At the HSE06 level, Cd3TeS2 (Fdd2, No. 43) shows a cell volume of 2728 Å³, a number of formula units Z of 16 and a volume per atom of 28.42 Å³. According to r²SCAN+rVV10, La6WO12 (R-3) has a unit cell volume (hexagonal axes) of 904.6 Å³ and a number of formula units Z of 3. According to PET-OMAD-S (machine-learned potential), Al4P2AsSb (P-42m, No. 111) has a unit cell volume of 184.2 Å³ and a number of formula units Z of 1. According to PBE, epsilon-Au3In has a unit-cell volume (Z = 2) of 154.7 Å³. At the PET-OMat-S (machine-learned potential) level, MoWO5 (Pmc21, No. 26) (remark: doubtful: it relaxed to a cell whose proportions differ from the given one's by over 8%) shows a unit-cell volume (14 atoms) of 234.1 Å³. According to HSE06, Ga6AlAsSb6 (Imm2) has a unit-cell volume (28 atoms) of 784.8 Å³. At the PBEsol level, CrSe2 (chromium diselenide) (Pa-3, No. 205) shows a unit cell volume (Z = 4) of 213.6 Å³. According to r2SCAN, SrLaPt2P2 (P-3m1, No. 164) has a conventional cell volume (Z = 1) of 129.7 Å³. At the PBEsol level, AgSn4 (Ccce, No. 68) shows a conventional cell volume of 499.1 Å³, a number of formula units Z of 4 and a volume per atom of 24.95 Å³. According to r2SCAN, Fe3CuN (Pm-3m) has a volume of the unit cell of 54.20 Å³ and a number of formula units Z of 1. At the r²SCAN+D3(BJ) level, Sc4Ge2N (I4/mmm, No. 139) shows a unit-cell volume (14 atoms) of 251.9 Å³ and a volume per atom of 17.99 Å³. At the r²SCAN+rVV10 level, alpha-trizinc diphosphide shows a volume of the unit cell of 722.0 Å³ and a number of formula units Z of 8. At the PBEsol level, B2 TiZn shows a unit cell volume (Z = 1) of 29.71 Å³. At the PET-OMat-S (machine-learned potential) level, PtFeNi6 (Fm-3m, No. 225) shows a volume of the unit cell of 371.7 Å³, a number of formula units Z of 4 and a volume per atom of 11.62 Å³. At the LDA level, ZrCuSiAs (P4/nmm, No. 129) shows a unit cell volume (8 atoms) of 123.3 Å³. At the WC level, Cs2TaBr6 (P-3m1, No. 164) shows a conventional cell volume of 294.9 Å³ and a number of formula units Z of 1. According to MS-B86bl, cubic perovskite strontium ferrate(IV) has a unit cell volume of 57.37 Å³ and a number of atoms in the cell of 5. At the r²SCAN+rVV10 level, Ba2BiTaO6 (Amm2, No. 38) shows a unit-cell volume of 331.8 Å³, a number of atoms in the cell of 20 and a volume per atom of 16.59 Å³. According to r2SCAN, Ag2ClBr (P3m1) has a cell volume V of 114.8 Å³ and a number of formula units Z of 1. According to SevenNet-0 (machine-learned potential), HfSnSO (P3m1, No. 156) (remark: doubtful: it relaxed to a cell whose proportions differ from the given one's by over 8%) has a unit cell volume (4 atoms) of 80.34 Å³. At the r²SCAN+rVV10 level, RbNaCdSe2 (Cccm, No. 66) shows a unit cell volume (Z = 4) of 587.0 Å³. At the PET-OMat-S (machine-learned potential) level, K2AuLiTe2 (C2/m, No. 12) shows a unit cell volume of 463.7 Å³ and a number of atoms in the cell of 12. At the rVV10 level, C10H8Br2I2N2Pd (P-1) shows a volume of the unit cell of 387.9 Å³ and a number of formula units Z of 1. According to HSE06, AgLiMgO2 (C2/m, No. 12) has a unit cell volume (Z = 4) of 220.6 Å³ and a volume per atom of 11.03 Å³. At the r²SCAN+rVV10 level, Hg2TeSe (R3m, No. 160) shows a unit cell volume (hexagonal axes) of 382.1 Å³ and a number of formula units Z of 3. At the PBE level, LiMg2Hg (Fm-3m, No. 225) shows a unit cell volume of 313.7 Å³, a number of atoms in the cell of 16 and a volume per atom of 19.60 Å³. At the SevenNet-l3i5 (machine-learned potential) level, Cu4Bi4Hf2O8SeS3 (Amm2, No. 38) shows a cell volume V of 649.6 Å³ and a number of formula units Z of 2. At the PBEsol level, ordered Pt2Ge0.5Si0.5 (P-6m2, No. 187) shows a volume of the conventional unit cell of 89.30 Å³ and a number of atoms in the cell of 6. According to r²SCAN+D4, B2TeO6 (P21/c, No. 14) has a volume of the conventional unit cell of 191.5 Å³ and a number of formula units Z of 2. At the PET-MAD-S 1.6 (machine-learned potential) level, AlIn3As4 (P-43m, No. 215) shows a unit-cell volume of 215.3 Å³ and a number of formula units Z of 1. According to r2SCAN, MnAu3 (I4/mmm, No. 139) has a cell volume (8 atoms) of 136.0 Å³. At the BLYP level, tetragonal perovskite strontium zirconium oxide shows a unit cell volume (20 atoms) of 293.9 Å³ and a volume per atom of 14.70 Å³.